{"formula": "ScIrO4", "sg": "P21/c", "xc": "DFT-r2SCAN", "percent change in lattice parameter a per 1% change in volume": 0.39, "percentage b-axis strain at 1% volumetric strain": 0.28, "percent change in lattice parameter c per 1% change in volume": 0.36}
{"formula": "EuBiVO₅", "sg": "No. 2", "xc": "DFT-r2SCAN", "site-resolved magnetic moment (Eu) [Bohr magnetons]": 6.55, "site-resolved magnetic moment (V) [Bohr magnetons]": 0.20}
{"formula": "Cu₄GaP₁₀", "sg": "No. 160", "xc": "DFT-r2SCAN", "lightness (L*)": 69, "redness (a*)": 1, "b*": -1, "chroma C*": 1}
{"formula": "TiGa₁₂", "sg": "No. 204", "xc": "DFT-HSE06", "computed VBM–CBM gap [eV]": 0.00}